Pt2Si in P31m, Pb_Si defect (site 1 of 2), 1 in every 9 substituted by DFT-r2SCAN → substitution energy 3.03 eV
Fe2Si in P-3m1, Al_Fe defect (next to 3 Fe and 5 Si), 1 in every 24 substituted by DFT-HSE06 (remark: doubtful: it includes the strain energy of another functional's geometry) → substitution energy -0.33 eV